Computed values

## CoGe$_3$Mn$_3$Mo (#182)
DFT (PBEsol) results
unit-cell volume (16 atoms): 220.8 Å³
volume per atom: 13.80 Å³

## Sc4Zn3Mg (R-3m)
DFT (PBEsol) results
unit-cell volume (hexagonal axes, 24 atoms): 454.8 Å³